Computed values

According to HSE06, the (110) Sc2PdAu surface [P4/mmm, #123] (4.7 Å slab) has a calculated band gap of 0.00 eV. According to r2SCAN, Al2O3 [C2/m, #12] has an elastic constant (C44) of 122 GPa, an elastic constant (C55) of 39.9 GPa, an elastic constant (C66) of 60.5 GPa, an elastic constant (C15) of -2.2 GPa, an elastic constant (C25) of -42.9 GPa and an elastic constant (C35) of 29.5 GPa. At the r2SCAN level, SnGe3Si6 [I-4m2, #119] (remark: without LO-TO splitting) shows a highest zone-center phonon frequency of 471 cm⁻¹. According to r2SCAN, CaPt2Al5 [Immm, #71] has a field gradient Vzz (Ca) of 3.84 ×10²¹ V/m², a field gradient's asymmetry (Ca) of 0.31, a quadrupole coupling size (Ca) of 3.79 MHz and a highest NQR line (Ca) of 0.805 MHz. At the r2SCAN shifted to the HSE06 gap level, La2SeF4 [R-3m] shows a refractive index at long wavelengths of 2.00, an electronic permittivity of 3.98, a refractive index at 589 nm of 2.05, a birefringence at long wavelengths of 0.010, a birefringence at 589 nm of 0.008 and a Abbe number of 24. According to r2SCAN+rVV10, PdSeO3 [C2/m, #12] has a vibrational free energy (50 K) of 67 meV/atom, a vibrational free energy (100 K) of 64 meV/atom, a vibrational free energy (200 K) of 53 meV/atom, a vibrational free energy (298 K) of 33 meV/atom, a vibrational free energy (600 K) of -61 meV/atom and a vibrational free energy (1000 K) of -241 meV/atom. According to HSE06, BaSbTe3 [P212121, #19] has a net magnetic moment of 0.00 μB per atom. According to r2SCAN+rVV10, GePO3F [P21/c, #14] has an isochoric specific heat at 298 K of 0.600 J/(g K). At the r2SCAN+rVV10 level, Fr2NaAmI6 [Fm-3m, #225] shows a mean Bader charge (Fr) of 0.86 e, a mean Bader charge (Na) of 0.86 e, a mean Bader charge (Am) of 1.71 e and a mean Bader charge (I) of -0.72 e. At the r2SCAN+rVV10 with HSE06 band edges level, a vertical PtSSe/SnSb2Te4 heterostructure of monolayers shows an electron barrier from the lower sheet into the upper of 0.646 eV. According to r2SCAN, Ca3Pd2Sb3 [Cmcm] has a resistivity times mean free path along worst axis of 57.9 ×10⁻¹⁶ Ω m². At the HISS level, CeAs5 [P21/m, #11] shows a calculated band gap of 0.00 eV.